* BaCu2O4 (Cmmm): r2SCAN+rVV10 net magnetic moment per formula unit 0.00 μB